- Ca9Sb3N2 [P-3m1]: r2SCAN+rVV10 B_0 51 GPa
- ZnMg₃Sr₂P₄(001) [Pm]: r²SCAN surface energy per unit area 0.7 J/m^2
- rock-salt cadmium monoxide, Lu dopant on a Cd site, x_Lu = 6.25%: rMS-RPBEl DOS within ~0.4 eV of E_F 0.039 states/eV per atom
- Ga₂Mg₂Se₃S₂ [P-3m1]: r2SCAN+rVV10 net spin moment 0.0 Bohr magnetons per atom
- AuRb₆H₃Cl₂ [C2/m]: r2SCAN+rVV10 shifted to the HSE06 gap direct absorption edge (α = 1 μm⁻¹) 3.53 eV, calculated optical absorption onset relative to E_g 0.01 eV, direct absorption edge (α = 10 μm⁻¹) 3.79 eV, direct-transition absorption coefficient α(589 nm) 0.00 per μm, ideal solar cell efficiency for a 0.5 μm thick absorber with direct absorption only 1.1 %
- PtFr₂F₆ [P-3m1]: r²SCAN distance to the convex hull 0.0 meV per atom, density 7.01 g cm⁻³, ΔE_f with SOC -2.379 eV/atom
- Ca(N3)2 [Fddd], O on N's site, site 32h at 0.03 0.31 1.0: r2SCAN with HSE06 band edges photoluminescence linewidth at 300 K for recombination of a valence-band hole with the defect in charge state -1 0.75 eV
- CdZnTe₂(100) [zincblende (110)] covered by BaS₃(100): r2SCAN+rVV10 separation work 0.28 J/m^2, shortest interfacial contact distance 2.65 angstrom, interfacial dipole shift -0.40 eV
- IrCoTi₈ [P4/m], superlattice, 1/1 stacking: r²SCAN formation enthalpy -0.3 eV/atom
- Fe2Co2Al7 [C2/m]: r²SCAN B_0 137 GPa
- Rh₃Ti₅ [Im-3m]: HSE12s calculated energy band gap 0.0 eV
- SbB₂O₄F [P3₂]: r²SCAN position of the strongest infrared absorption band 992 cm⁻¹, maximum IR mode intensity 1271 km/mol, total infrared absorption intensity 8017 km/mol, ω_LO,max 1171 cm⁻¹